When Mg4TeSe3 in P-43m is calculated with PBE, the cell volume V is 229.4 Å³, the number of atoms in the cell is 8 and the volume per atom is 28.67 Å³. When Cd4ZnSe5 in I-4 is calculated with Stillinger-Weber (force field), the unit cell volume is 532.8 Å³ and the number of formula units Z is 2. When SiPb in I-4m2 is calculated with PBE, the conventional cell volume (Z = 2) is 98.81 Å³. We ran PBEsol on CdHg4STe4 in Imm2 and found that its unit cell volume (20 atoms) is 647.8 Å³ and its volume per atom is 32.39 Å³. We ran r2SCAN+U on MnVO4 in Cm and found that its unit cell volume is 253.7 Å³ and its number of atoms in the cell is 24. When Cu2ZrTe3 in C2/m is calculated with r2SCAN, the cell volume (Z = 4) is 610.8 Å³. When beta-silicon nitride in P63/m is calculated with PBE+D3, the cell volume is 148.7 Å³ and the number of formula units Z is 2. We ran SCAN on GaAl3Sb2As2 in Amm2 and found that its unit cell volume is 414.2 Å³, its number of atoms in the cell is 16 and its volume per atom is 25.89 Å³. When MoAgAsS in R3m is calculated with r2SCAN+rVV10, the unit cell volume (hexagonal axes) is 214.1 Å³ and the number of formula units Z is 3. We ran r2SCAN on CsPt2Ge in P63/mmc and found that its unit cell volume is 218.1 Å³ and its number of atoms in the cell is 8. When YGaSi2 in P4/mmm is calculated with HSE06, the conventional cell volume (Z = 1) is 72.99 Å³ and the volume per atom is 18.25 Å³. We ran LDA on In4Te2SeS in R3m and found that its cell volume (hexagonal axes) is 724.6 Å³ and its number of formula units Z is 3. We ran r2SCAN+SOC on RuSn2 in I4/mcm and found that its unit cell volume is 234.8 Å³ and its number of atoms in the cell is 12. When IrPdO4 in Cmmm is calculated with r2SCAN, the unit cell volume is 129.1 Å³, the number of atoms in the cell is 12 and the volume per atom is 10.76 Å³. We ran r2SCAN on Na2AgF4 in P21/c and found that its unit cell volume (14 atoms) is 203.6 Å³. When Ca3MgSO3 in Amm2 is calculated with r2SCAN, the unit cell volume is 240.0 Å³ and the number of formula units Z is 2.